- Nb₃SBr₃Cl₄ (P3m1): r²SCAN+rVV10 average electron effective mass 3.20 m_e